[r2SCAN] NaBaGaS3 (space group Pnma): average QTAIM atomic volume of Na = 9.9 Å³, average QTAIM atomic volume of Ba = 27.1 Å³, average QTAIM atomic volume of Ga = 12.6 Å³, average QTAIM atomic volume of S = 33.9 Å³
[r2SCAN+rVV10] C10H14MnN4O8 (space group No. 2): average QTAIM atomic volume of Mn = 10.3 Å³, average QTAIM atomic volume of C = 8.9 Å³, average QTAIM atomic volume of O = 17.3 Å³, average QTAIM atomic volume of N = 12.6 Å³, average QTAIM atomic volume of H = 3.5 Å³
[r2SCAN+U] tavorite-type LiCr(PO4)F: average QTAIM atomic volume of Li = 3.2 Å³, average QTAIM atomic volume of Cr = 7.5 Å³, average QTAIM atomic volume of P = 2.7 Å³, average QTAIM atomic volume of O = 14.7 Å³, average QTAIM atomic volume of F = 12.3 Å³
[r2SCAN] Zr4PdCu3 (space group No. 8): average QTAIM atomic volume of Zr = 16.0 Å³, average QTAIM atomic volume of Pd = 22.4 Å³, average QTAIM atomic volume of Cu = 18.7 Å³
[r2SCAN+U+rVV10] RbSrMnCl5 (space group No. 15): average QTAIM atomic volume of Rb = 29.5 Å³, average QTAIM atomic volume of Sr = 18.8 Å³, average QTAIM atomic volume of Mn = 14.4 Å³, average QTAIM atomic volume of Cl = 37.7 Å³
[r2SCAN] Zr2Cu2GeSiAs2 (space group No. 115): average QTAIM atomic volume of Zr = 13.9 Å³, average QTAIM atomic volume of Cu = 12.2 Å³, average QTAIM atomic volume of Ge = 19.4 Å³, average QTAIM atomic volume of Si = 18.4 Å³, average QTAIM atomic volume of As = 20.6 Å³
[r2SCAN] BaMg4Zn4 (space group No. 137): average QTAIM atomic volume of Ba = 30.2 Å³, average QTAIM atomic volume of Mg = 8.8 Å³, average QTAIM atomic volume of Zn = 35.2 Å³
[r2SCAN] Ag5Au6Zn (space group Cmmm): average QTAIM atomic volume of Ag = 15.8 Å³, average QTAIM atomic volume of Au = 19.1 Å³, average QTAIM atomic volume of Zn = 12.1 Å³
[r2SCAN] TaVW2 (space group No. 216): average QTAIM atomic volume of Ta = 15.3 Å³, average QTAIM atomic volume of V = 10.8 Å³, average QTAIM atomic volume of W = 18.4 Å³
[r2SCAN+rVV10] La2YSe3 (space group No. 70): average QTAIM atomic volume of La = 23.5 Å³, average QTAIM atomic volume of Y = 16.2 Å³, average QTAIM atomic volume of Se = 32.0 Å³
[r2SCAN+U] BiNiTaO6 (space group No. 102): average QTAIM atomic volume of Bi = 12.4 Å³, average QTAIM atomic volume of Ni = 9.0 Å³, average QTAIM atomic volume of Ta = 9.1 Å³, average QTAIM atomic volume of O = 12.9 Å³
[r2SCAN+U] Cr3Sb(PO4)6 (space group No. 1): average QTAIM atomic volume of Cr = 6.5 Å³, average QTAIM atomic volume of Sb = 8.5 Å³, average QTAIM atomic volume of P = 2.7 Å³, average QTAIM atomic volume of O = 15.2 Å³
[r2SCAN] cubic perovskite BaGeO3: average QTAIM atomic volume of Ba = 19.2 Å³, average QTAIM atomic volume of Ge = 6.6 Å³, average QTAIM atomic volume of O = 11.4 Å³
[r2SCAN] Ca4Ni4Sn3 (space group No. 63): average QTAIM atomic volume of Ca = 15.2 Å³, average QTAIM atomic volume of Ni = 20.4 Å³, average QTAIM atomic volume of Sn = 33.2 Å³
[r2SCAN] Ti2Ru5GaB2 (space group No. 127): average QTAIM atomic volume of Ti = 9.4 Å³, average QTAIM atomic volume of Ru = 16.0 Å³, average QTAIM atomic volume of Ga = 11.3 Å³, average QTAIM atomic volume of B = 7.2 Å³
[r2SCAN+rVV10] CsKSnI4 (space group No. 107): average QTAIM atomic volume of Cs = 43.0 Å³, average QTAIM atomic volume of K = 26.7 Å³, average QTAIM atomic volume of Sn = 23.3 Å³, average QTAIM atomic volume of I = 56.8 Å³
[r2SCAN] Sr2PdPt4As3 (space group P-4m2): average QTAIM atomic volume of Sr = 17.6 Å³, average QTAIM atomic volume of Pd = 18.4 Å³, average QTAIM atomic volume of Pt = 22.6 Å³, average QTAIM atomic volume of As = 18.2 Å³
[r2SCAN] Zr2Cu4As5 (space group I4/mmm): average QTAIM atomic volume of Zr = 14.1 Å³, average QTAIM atomic volume of Cu = 12.7 Å³, average QTAIM atomic volume of As = 20.3 Å³
[r2SCAN] SrPd3B (space group No. 221): average QTAIM atomic volume of Sr = 16.1 Å³, average QTAIM atomic volume of Pd = 19.6 Å³, average QTAIM atomic volume of B = 7.9 Å³
[r2SCAN+rVV10] AA-stacked graphite (C): average QTAIM atomic volume of C = 9.3 Å³
[r2SCAN] Mg4IrIn (space group No. 15): average QTAIM atomic volume of Mg = 8.6 Å³, average QTAIM atomic volume of Ir = 40.0 Å³, average QTAIM atomic volume of In = 53.5 Å³
[r2SCAN] Sc2Ti2CBi2 (space group No. 139): average QTAIM atomic volume of Sc = 12.3 Å³, average QTAIM atomic volume of Ti = 11.5 Å³, average QTAIM atomic volume of C = 14.9 Å³, average QTAIM atomic volume of Bi = 38.2 Å³
[r2SCAN+rVV10] PtPSe4 (space group No. 12): average QTAIM atomic volume of Pt = 17.1 Å³, average QTAIM atomic volume of P = 13.7 Å³, average QTAIM atomic volume of Se = 24.5 Å³
[r2SCAN+rVV10] C12H12BiCl3N2 (space group No. 2): average QTAIM atomic volume of N = 15.1 Å³, average QTAIM atomic volume of H = 6.3 Å³, average QTAIM atomic volume of C = 10.6 Å³, average QTAIM atomic volume of Bi = 20.5 Å³, average QTAIM atomic volume of Cl = 34.2 Å³
[r2SCAN] La3ScP5 (space group No. 193): average QTAIM atomic volume of La = 20.6 Å³, average QTAIM atomic volume of Sc = 10.1 Å³, average QTAIM atomic volume of P = 25.6 Å³
[r2SCAN+rVV10] Sr3LaTe4 (space group No. 65): average QTAIM atomic volume of Sr = 20.4 Å³, average QTAIM atomic volume of La = 25.1 Å³, average QTAIM atomic volume of Te = 50.0 Å³
[r2SCAN] filled skutterudite YbFe4P12: average QTAIM atomic volume of Yb = 13.9 Å³, average QTAIM atomic volume of Fe = 10.0 Å³, average QTAIM atomic volume of P = 15.0 Å³
[r2SCAN] Mg2MnPd6 (space group P42/mnm): average QTAIM atomic volume of Mg = 5.3 Å³, average QTAIM atomic volume of Mn = 11.5 Å³, average QTAIM atomic volume of Pd = 19.0 Å³
[r2SCAN+U] Ca2NiO4 (space group I4/mmm): average QTAIM atomic volume of Ca = 11.5 Å³, average QTAIM atomic volume of Ni = 6.5 Å³, average QTAIM atomic volume of O = 12.7 Å³
[r2SCAN+rVV10] C16H22Cl2N2O6PdS2 (space group No. 2): average QTAIM atomic volume of Cl = 32.9 Å³
[r2SCAN] C15 MgCu2: average QTAIM atomic volume of Mg = 6.2 Å³, average QTAIM atomic volume of Cu = 17.9 Å³
[r2SCAN] Ca3Pd5Zn2 (space group No. 127): average QTAIM atomic volume of Ca = 13.5 Å³, average QTAIM atomic volume of Pd = 24.4 Å³, average QTAIM atomic volume of Zn = 13.5 Å³